Computed values

When Bi2MgIrO6 (P21/c) is calculated with r2SCAN, the bulk modulus B_0 is 106 GPa.
We ran r2SCAN on the In0.5Ga0.5P/GaAs(001) heterojunction and found that its VBO (In0.5Ga0.5P − GaAs) is -0.23 eV and its CBO (In0.5Ga0.5P − GaAs) is 0.20 eV.
We ran r2SCAN with HSE06 band edges on Cr3Ge/gallium antimonide (001) (remark: this method failed its lab check) and found that its n-type Schottky barrier height is 0.57 eV and its p-type Schottky barrier height is -0.04 eV.
We ran PBEsol on Heusler TiCo2Al (Fm-3m) (+2% [110] uniaxial strain) (remark: without LO-TO splitting) and found that its highest optical phonon frequency at Γ is 356 cm⁻¹.
In the lab, Bi2Sb (R-3m) shows a density of 8.886 g/cm³ (287.15 K, specific gravity of Bi-Sb alloy). We ran rev-vdW-DF2 on Bi2Sb (R-3m) and found that its density is 8.38 g/cm^3 and its electronic density of states at the Fermi level N(E_F) is 0.19 per eV per atom.
We ran r2SCAN on Be2GaF7 (R-3) and found that its mean atomic volume is 12.9 Å3/atom.
We ran r2SCAN on hafnium disilicide (Fddd) and found that its elastic tensor component C11 is 321 GPa, its elastic tensor component C12 is 31.0 GPa, its elastic tensor component C13 is 83.9 GPa, its elastic tensor component C22 is 282 GPa, its elastic tensor component C23 is 32.4 GPa and its elastic tensor component C33 is 396 GPa.
We ran r2SCAN on CuGe4Te4 (P-43m) and found that its net spin moment is 0.00 μ_B/atom.
We ran r2SCAN on Sc2MgIr4Ga (P4/mmm) and found that its scandium 3d occupation number per atom is 1.9, its E_F-referenced center of mass of the occupied Sc 3d partial DOS is -2.70 eV, its iridium 5d occupation number per atom is 8.2, its E_F-referenced center of mass of the occupied Ir 5d partial DOS is -2.51 eV, its gallium 4s occupation number per atom is 1.2 and its E_F-referenced center of mass of the occupied Ga 4s partial DOS is -7.30 eV.
We ran HSE06+BSE on LiAg2MoO3F3 (R3) (fixed Na2LiMoO3F3 cell) and found that its E_B of the lowest-lying direct exciton is 1.018 eV, its first bright exciton energy E_X is 2.658 eV and its n_BSE(589 nm) is 2.212.
We ran SevenNet-0 (machine-learned potential) on MoRh2Pt (Cmmm) and found that its mean atomic volume is 14.9 Å3/atom.
As measured, Zn3(AsO4)2 (phase not stated) has a density of 4.913 g/cm³ (288 K). When Zn3(AsO4)2 (P21/c) is calculated with r2SCAN, the shear elastic modulus is 35.8 GPa, the modulus of elasticity is 96.2 GPa, the ν is 0.34, the density is 4.93 g/cm^3, the B is 101 GPa and the elastic anisotropy index Aᵁ is 0.46.